Simulation summary

When AsSSc<sub>3</sub>Se (space group Imm2) is calculated with r2SCAN, the volume of the unit cell is 234.5 Å³, the number of atoms in the cell is 12 and the volume per atom is 19.54 Å³.